Simulation summary

trigonal Tl2PuCl6 (space group P-3m1); HSE06; cell volume (Z = 1): 293.2 Å³
tetragonal Lu4HfN4 (space group I4/m); r2SCAN; cell volume (18 atoms): 259.2 Å³; volume per atom: 14.40 Å³
rhombohedral Mn3Sn2Se2 (space group R-3m); SevenNet-l3i5 (machine-learned potential); cell volume (hexagonal axes): 378.3 Å³; number of formula units Z: 3
MoPt4 (space group I4/m); EAM (force field); cell volume: 152.4 Å³; number of formula units Z: 2
SrNi4As3 (space group P4/mmm); r2SCAN; cell volume: 132.8 Å³; number of formula units Z: 1
In3AsS2 (space group Immm); LDA; cell volume: 257.3 Å³; number of formula units Z: 2; volume per atom: 21.44 Å³
La2AsS (space group R-3m); r²SCAN+rVV10; cell volume (hexagonal axes): 328.1 Å³; number of atoms in the cell: 12
monoclinic Ag2CdSnSTe3 (space group Cm); r2SCAN; cell volume (16 atoms): 501.0 Å³
hexagonal Ti3Ru3GeSi2 (space group P-62m); r2SCAN; cell volume (9 atoms): 130.7 Å³; volume per atom: 14.53 Å³
monoclinic LiNbSe3 (space group C2/m); PBE; cell volume: 461.9 Å³; number of formula units Z: 4
orthorhombic RbScO2 (space group Pna21); r2SCAN; cell volume (Z = 4): 310.2 Å³
rhombohedral La2SnTe (space group R-3m); PET-OMat-S (machine-learned potential); cell volume (hexagonal axes): 423.1 Å³; number of atoms in the cell: 12; volume per atom: 35.26 Å³